Simulation summary

Calculations on WO2F (C2/c) (at 600 K) with r2SCAN+U yield a lattice thermal conductivity (a) of 5.0 W/(m K), a lattice thermal conductivity (b) of 6.2 W/(m K) and a lattice thermal conductivity (c) of 6.2 W/(m K).
With DFT-PBEsol, we obtain for the point defect Tl(Rb) in RbCu₂I₃ (Pnma) (1 in 8) a substitution energy of 1.87 eV.
Calculations on Cs₂Zn₃Zr₂S₈ (P1̄) with MACE-MPA-0+D3(BJ) (machine-learned potential) yield a bulk modulus of 28 GPa.
Calculations on the point defect Va(Ca) in Ca₅P₈ (C2/m) (site 2a at 0 0 0, in the growth that favours it most) with r2SCAN with HSE06 band edges yield a formation energy with Fermi level at valence band top (charge -2) of 3.90 eV.
Calculations on Ra₂NpO₂(PO₄)₂ (C2/m) with DFT-HSE06 yield a sizes of the largest moments within atomic spheres (Np) of 0.80 μB.
Calculations on Pd₂PtAg₅ (Immm) with DFT-r2SCAN yield a mean interband ε2 from 800 to 2500 nm of 33.
With r2SCAN+rVV10 with HSE06 band edges, we obtain for I4/m Ti4O5(101) on P2/c LuTaO4(010) (remark: this method failed a lab check: a barrier's change between two metals on one substrate) an electron barrier of 1.11 eV and a hole barrier of 4.59 eV.
With DFT-r2SCAN, we obtain for Li₄Ca₂MgSi₂N₆ (C2/m) a rms displacement at 298 K (Li, a) of 0.105 Å, a rms displacement at 298 K (Li, b) of 0.111 Å, a rms displacement at 298 K (Li, c) of 0.098 Å, a rms displacement at 298 K (Ca, a) of 0.069 Å, a rms displacement at 298 K (Ca, b) of 0.069 Å and a rms displacement at 298 K (Ca, c) of 0.071 Å.
Calculations on CdMg₂Se₃ (Immm) with DD-r2SCANH yield a calculated band gap of 1.98 eV.
With QSGW, we obtain for IO₂F (Cc) (+3% biaxial strain in the (010) plane) a calculated band gap of 5.01 eV.
With DFT-r2SCAN, we obtain for Mn3Ni3As2P (P-62m) a mean Bader basin volume (Mn) of 10.8 Å³, a mean Bader basin volume (Ni) of 11.4 Å³, a mean Bader basin volume (As) of 18.1 Å³ and a mean Bader basin volume (P) of 15.0 Å³.
Calculations on amorphous lanthanum bismuth hafnium oxide (La₀.₅Bi₀.₃₉Hf₀.₁₁O₁.₅₅₅) with r2SCAN+rVV10 (remark: a learned potential made the glass) yield a Cahill-Pohl minimum thermal conductivity at 300 K of 0.56 W/(m K), a Cahill-Pohl minimum thermal conductivity at high temperature of 0.58 W/(m K), a longitudinal speed of sound of 3.39 km/s and a transverse speed of sound of 1.77 km/s.
With r2SCAN+rVV10 and r2SCAN, we obtain for BaLaCuTeS₂ (Cmcm) a mean longitudinal polar phonon of 25 meV.
Calculations on Ti₆InSb (Pm3̄) with DFT-r2SCAN yield a permittivity at 633 nm (ε1) of 0.87 and a permittivity at 633 nm (ε2) of 23.
With DFT-HSE06, we obtain for Cu₂HgGeSeS₃ (Cm) a calculated band gap of 0.97 eV.
Calculations on the Mössbauer hyperfine parameters of 237Np in NpBr₄ (C2/m) with r2SCAN+rVV10 yield an isomer shift against NpAl2 (Np) of 1 mm/s.
With DFT-r2SCAN, we obtain for the (010) surface of Sr3SnO5 (Imma) a surface energy of 0.75 J/m2.
With DFT-r2SCAN, we obtain for Zr₅N₆ (C2/m) a reflectance (450 nm) of 28 %, a reflectance (550 nm) of 14 %, a reflectance (633 nm) of 14 % and a reflectance (650 nm) of 20 %.
With HSE06 + SOC, we obtain for mobile holes (h⁺) in Sr₂Cu₂ZnO₂S₂ (I4/mmm) a highest power factor over relaxation time (300 K) of 13 ×10¹⁰ W/(m K² s), a highest power factor over relaxation time (600 K) of 34 ×10¹⁰ W/(m K² s) and a highest power factor over relaxation time (900 K) of 54 ×10¹⁰ W/(m K² s).
Calculations on K₂YBiTe₄ (P2/m) with DFT-PBEsol yield a lowest optical phonon at the zone centre (negative if imaginary) of 35.92 cm⁻¹, a mean electronic relative permittivity of 8.667 and a long-wavelength refractive index (mean over directions) of 2.944.
With DFT-r2SCAN, we obtain for PrAg₂In (Fm3̄m) an electrons per atom (filled shells, In 5p) of 2.5 and a band centre from the Fermi level (filled shells, In 5p) of -2.03 eV.
With DFT-r2SCAN, we obtain for Ti4Al2CO (P-3m1) a plasma frequency of 2.79 eV, a rms Fermi velocity of 3.17 ×10⁵ m/s, a resistivity times mean free path of 21.2 ×10⁻¹⁶ Ω m², a lowest plasma frequency of 1.30 eV, a highest plasma frequency of 3.29 eV and a resistivity times mean free path along best axis of 15.4 ×10⁻¹⁶ Ω m².
Calculations on IrCuAl₂ (Fm3̄m) with DFT-PBEsol yield a density of states within about 0.2 eV of the Fermi level of 0.362 states/eV per atom, a mean Fermi velocity of 8.128 10⁵ m/s, a shear modulus (Hill average) of 50.81 GPa, a Young's modulus (Hill average) of 139.7 GPa, an elastic constant C11 of 204.1 GPa and an elastic constant C12 of 175.6 GPa.
Calculations on BaRuCdH6 (Cm) with DFT-PBEsol yield a lowest optical phonon at the zone centre (negative if imaginary) of 81.26 cm⁻¹.
Calculations on Cu2Co2PtNi (P4/mmm) with EAM (force field) yield a volume of 11.9 Å³/atom.
Calculations on CaTiF₅ (C2/c) with r2SCAN+U+rVV10 yield a density of 2.93 g/cm³ and an energy above competing phases of 11 meV/atom.
Calculations on the (001) surface of MgZnZrO4 (Imma) (ending in Zr2O4 over Zn, from the bulk band edges) with DFT-r2SCAN yield a surface ionization energy of 6.11 eV.
With r2SCAN with HSE06 band edges, we obtain for the point defect Va(Zn) in ordered Mg₀.₅Cd₀.₂₅Zn₀.₂₅S (I4̄2m) (remark: further charges may be stable) an emission width at 300 K (electron capture at charge -1) of 0.42 eV.
With DFT-HSE06, we obtain for YBiGeO₅ (Pbca) a calculated band gap of 4.85 eV.
With r2SCAN+rVV10, we obtain for a Nb₆C₅(021)/hexagonal boron nitride (0001) stack a shortest distance across of 2.48 Å and an interface dipole of 0.710 eV.
With DFT-r2SCAN, we obtain for Ni₃TiSe₂S₂ (Cmm2) an elastic constant (C11) of 63.0 GPa, an elastic constant (C12) of 27.2 GPa, an elastic constant (C13) of 14.7 GPa, an elastic constant (C22) of 77.3 GPa, an elastic constant (C23) of 23.4 GPa and an elastic constant (C33) of 74.7 GPa.
With DFT-r2SCAN, we obtain for IrSe₂F (C2/m) a formation energy of -0.80 eV/atom.